First-principles data

Compound, Space group, System, Functional, Remark, Result
CuTiPSe5, "P-1, triclinic", "F_Se defect, crystallographic site 2i, (x, y, z) = (0.28, 0.44, 0.67)", hybrid DFT (HSE06), -, E(+1/0) - E_VBM 0.52 eV; E_CBM - E(+1/0) 0.42 eV; E(0/-1) - E_VBM 0.75 eV; E_CBM - E(0/-1) 0.19 eV
Sc6S7, "P-3, trigonal", -, r2SCAN+rVV10, -, decomposition energy ΔE_d (compound minus competing phases) 77 meV atom⁻¹; DOS at E_F 0.40 per eV per atom
CdO, Fm-3m, -0.75% biaxial strain in the (110) plane, MS2, -, density of electronic states g(E) within roughly 0.2 eV on either side of the Fermi level 0.190 states/eV per atom; average v_F 2.261 10⁵ m/s; E_strain 0.844 meV atom⁻¹; half-trace of the in-plane stress tensor (compression negative) -1.526 GPa
Cd2Mg2S3Se, "Pmm2, orthorhombic", -, DFT (PBEsol), -, softest optical mode frequency at q = 0 (negative if unstable) 43.55 cm⁻¹
PdGeSeS2, "C2/m, monoclinic", -, r2SCAN + spin-orbit coupling, "The undoped crystal's own electrons and holes change the coefficient by 10 μV/K or more up to 10¹⁸ per cm³ at 900 K, and the second set's often at heavier doping and lower temperature too. Those values hang on the gap, and on giving electrons and holes the same relaxation time. r2SCAN usually makes a gap too narrow", "undoped Seebeck coefficient along the best-conducting direction at 600 K -798 μV K⁻¹; undoped Seebeck coefficient along the best-conducting direction at 900 K -612 μV K⁻¹; Seebeck coeff. (intrinsic, 2nd most conductive direction, 600 K) -638 μV K⁻¹; Seebeck coeff. (intrinsic, 2nd most conductive direction, 900 K) -524 μV K⁻¹"
Cu8O8(NO3), "Fmm2, orthorhombic", -, DFT (r2SCAN), -, electric field gradient V_zz at N -1.67 ×10²¹ V/m²; nitrogen electric field gradient (EFG) asymmetry parameter 0.25; size of the N NMR quadrupolar coupling C_Q 0.827 MHz; position of the highest-frequency peak in the nitrogen NQR spectrum 0.673 MHz
ErSBr, "Pmmn, orthorhombic", -, rVV10+SOC, -, total magnetic moment per atom 0.96 μB per atom
MgZn4SSe4, "I-4m2, tetragonal", -, DFT (PBEsol), -, single-crystal elastic constant C13 52.31 GPa; single-crystal elastic constant C33 86.51 GPa; single-crystal elastic constant C44 32.46 GPa; Poisson's ratio (Hill) 0.324; v_L (polycrystal) 4.544 km/s; transverse acoustic velocity v_T in polycrystalline form 2.320 km/s